crystal	symmetry	method	result
Sr4ZrN4	P-1	AMSET without the carriers' screening of phonons (r2SCAN's bands fitted to HSE06's, with spin-orbit coupling)	share of polar phonons in the pure crystal's scattering of holes at 600 K 96 %; ratio of the best axis's peak power factor with holes at 600 K by AMSET to the worst axis's at that doping 4.2; peak power factor with holes at 600 K by AMSET along the best axis 3.0 μW/(cm K²); conductivity with 10¹⁹ holes per cm³ at 600 K by AMSET 2 S/cm; mobility with 10¹⁹ holes per cm³ at 600 K by AMSET 1 cm²/(V s)
O11S2V2	P21/c	DFT-r2SCAN	nearest neighbours (S–O) 1.44 Å; nearest neighbours (V–O) 1.55 Å